## monoclinic VP$_{2}$O$_{7}$ in P2$_{1}$, temperature: 600 K
r2SCAN+U results
50% thermal conductivity accumulation frequency: 83 cm^-1
90% thermal conductivity accumulation frequency: 373 cm^-1

## tetragonal BaLa$_{2}$Cr$_{2}$O$_{7}$ in I4/mmm, temperature: 300 K
r2SCAN+U results
50% thermal conductivity accumulation frequency: 61 cm^-1
90% thermal conductivity accumulation frequency: 257 cm^-1

## orthorhombic SiSe2 in Ibam, at 600 K
r2SCAN+rVV10 results
50% thermal conductivity accumulation frequency: 104 cm^-1
90% thermal conductivity accumulation frequency: 218 cm^-1

## MnNb2O6 in Pbcn, at 300 K
r2SCAN+U results
50% thermal conductivity accumulation frequency: 68 cm^-1
90% thermal conductivity accumulation frequency: 188 cm^-1

## monoclinic AlNbO$_{4}$ in C2/m, temperature: 300 K
r2SCAN results
50% thermal conductivity accumulation frequency: 84 cm^-1
90% thermal conductivity accumulation frequency: 235 cm^-1

## trigonal Na$_{2}$GeTeO$_{6}$ in P$\bar{3}$1c, temperature: 600 K
r2SCAN results
50% thermal conductivity accumulation frequency: 80 cm^-1
90% thermal conductivity accumulation frequency: 217 cm^-1

## hexagonal Ba$_{7}$Br$_{2}$Cl$_{12}$ in P$\bar{6}$, temperature: 300 K
r2SCAN+rVV10 results
50% thermal conductivity accumulation frequency: 28 cm^-1
90% thermal conductivity accumulation frequency: 108 cm^-1

## orthorhombic MgFeGaO$_{4}$ in Imma, temperature: 600 K
r2SCAN+U results
50% thermal conductivity accumulation frequency: 74 cm^-1
90% thermal conductivity accumulation frequency: 156 cm^-1